Formula	Space group	Case	Theory	Result
Y2Sc2Si2C	I4/mmm	-	r2SCAN	average net Bader charge per Y atom 1.72 e; average net Bader charge per Sc atom 1.60 e; average net Bader charge per Si atom -2.22 e; average net Bader charge per C atom -2.20 e
InGaAl2P4	P-42m	+1.6% uniaxial strain along [001]	HSE06	calculated Eg 2.25 eV